Computed values

ZnTiSb(PO4)3 (space group R3c) | r²SCAN | distance to the convex hull: 93 meV atom⁻¹ | cohesion energy: 5.22 eV per atom | crystallographic density Dx: 3.93 g/cm3 | formation energy per atom including spin-orbit coupling: -2.276 eV per atom
film of NaScO2(0001) [R-3m] on GaN(0001)A [P6_3mc] | r2SCAN+rVV10 | work of separation: 1.59 J m-2 | shortest distance across the interface: 2.11 Å | interface dipole (ID): -4.58 eV
stannite Cu2ZnGeSe4 (space group I-42m) | BLYP | ΔHf: -0.40 eV per atom
orthorhombic Mg5Au2Bi2 (space group #64) | r²SCAN | small-sphere absorption in water over the 400–700 nm range: 13 μm²/μm³ | small-sphere absorption in water over the 700–1350 nm range: 3.9 μm²/μm³
NaBaCrF6 (space group P312) | r2SCAN+U | net magnetic moment μ: 0.33 Bohr magnetons per atom
orthorhombic TcMn3Po4 (space group #50) | r2SCAN+rVV10 | ΔHf: -0.08 eV per atom
LiNbO3-type MgTiO3 (11-20) (space group #161), 5.1 Å slab | HSE | average distance from each atom to its closest neighbor: 1.844 Å | slab thickness between the outermost nuclei: 4.229 Å | minimum interatomic distance: 1.715 Å
fluorite AmO2 | HSE | theoretical energy gap: 0.72 eV
monoclinic ordered FeAl1.5Ga0.5 (space group #5), +1% biaxial strain in (001), no Poisson relaxation | GGA-PBEsol | lowest ω_opt(Γ) (< 0 if imaginary): 106.6 1/cm
Pb in Ag | r²SCAN | SFE change per unit solute content: -1.489 mJ/m² per at.% | stacking fault energy of the pure metal: 18.212 mJ/m² | excess volume per solute atom: 10.377 Å^3
YIn3Br6 (space group P21/c) | r2SCAN+SOC | spin-splitting energy ΔE (VB): 0.00 meV | linear spin-splitting coefficient for holes: 0.00 eV Å | SOC-induced conduction-band spin splitting: 0.00 meV | spin-splitting coefficient αCB: 0.00 eV Å
orthorhombic GdAsTe (space group #62) | r2SCAN+rVV10 shifted to the HSE06 gap | refractive index along the a axis at 589 nm: 4.60 | nb(589 nm): 4.54 | refractive index at 589 nm for light polarized along c: 3.74